CaLaZnIn [F$\bar{4}$3m] / PET-OMAD-S (machine-learned potential) / conventional cell volume (16 atoms) 426.1 Å³ / volume per atom 26.63 Å³
LuMg$_{2}$ [Fd$\bar{3}$m] / MACE-MPA-0 (machine-learned potential) / conventional cell volume 601.9 Å³ / number of atoms in the cell 24
Rb2Li2PuO4 [C2/m] / r2SCAN+U / conventional cell volume (Z = 2) 272.3 Å³ / volume per atom 15.13 Å³
AgZrO(PO4) [C2/c] / DFT (r2SCAN) / conventional cell volume (Z = 4) 425.9 Å³
SrSn$_{2}$Cl$_{6}$ [P3] / r2SCAN+rVV10 / conventional cell volume 228.6 Å³ / number of formula units Z 1 / volume per atom 25.40 Å³
TaWIr6 [P4/mmm] / DFT (r2SCAN) / conventional cell volume (8 atoms) 117.2 Å³
AcLaN2 [R-3m, No. 166] / DFT (r2SCAN) / conventional cell volume (hexagonal axes) 238.8 Å³ / number of formula units Z 3 / volume per atom 19.90 Å³
Heusler MnPd$_{2}$Sn / DFT (PBEsol) / conventional cell volume (16 atoms) 252.8 Å³
KTl$_{6}$In$_{7}$S$_{14}$ [R$\bar{3}$] / DFT (r2SCAN) / conventional cell volume (hexagonal axes) 2033 Å³ / number of formula units Z 3 / volume per atom 24.20 Å³
Cs3Cd2F7 [P21/m] / r2SCAN+rVV10 / conventional cell volume 485.5 Å³ / number of formula units Z 2 / volume per atom 20.23 Å³
LiCo$_{2}$Ga$_{3}$O$_{8}$ [Pmna] / PBE+U / conventional cell volume (Z = 2) 272.7 Å³
rutile NiF2 [P42/mnm] / vdW-DF3-opt2 / conventional cell volume 66.66 Å³ / number of formula units Z 2 / volume per atom 11.11 Å³
LiMnN [Pmn2$_{1}$] / DFT (PBEsol) / conventional cell volume (6 atoms) 56.69 Å³
Ag$_{6}$AsPS$_{6}$ [R3] / MACE-MPA-0 (machine-learned potential) (remark: doubtful: it relaxed to a cell whose proportions differ from the given one's by over 8%) / conventional cell volume (hexagonal axes, 42 atoms) 936.8 Å³
SnSiGe$_{2}$ [R3m] / GFN1-xTB (tight binding) / conventional cell volume (hexagonal axes) 303.9 Å³ / number of formula units Z 3
ZrTaC2 [P4/mmm] / PW91 / conventional cell volume 48.32 Å³ / number of formula units Z 1
LiNbIrAl [F-43m] / DFT (PBEsol) / conventional cell volume (Z = 4) 228.3 Å³
Cs$_{3}$K$_{2}$AuAs$_{2}$ [R$\bar{3}$m] / r2SCAN+rVV10 / conventional cell volume (hexagonal axes, 24 atoms) 848.4 Å³
MnFe$_{3}$N$_{4}$ [Pmc2$_{1}$] / DFT (r2SCAN) / conventional cell volume 176.3 Å³ / number of formula units Z 2
Cd$_{2}$SeTe [R3m] / Stillinger-Weber (force field) / conventional cell volume (hexagonal axes) 368.8 Å³ / number of formula units Z 3
In$_{2}$GaAlAs$_{4}$ [Cm] / DFT (LDA) / conventional cell volume 397.8 Å³ / number of atoms in the cell 16
Mo$_{4}$O$_{4}$(PO$_{4}$)$_{5}$ [Cc] / r2SCAN+U / conventional cell volume 1907 Å³ / number of atoms in the cell 132 / volume per atom 14.45 Å³
TiVAl$_{6}$ [P4/mmm] / DFT (r2SCAN) / conventional cell volume (8 atoms) 120.3 Å³
Sr$_{2}$Ir$_{2}$In [C2/c] / DFT (r2SCAN) / conventional cell volume 497.2 Å³ / number of atoms in the cell 20